AgInSeS (I2$_1$2$_1$2$_1$) / derived from perturbation theory for the dielectric response (r2SCAN) / largest principal refractive index 2.73 / mean Born charge of In 2.88 e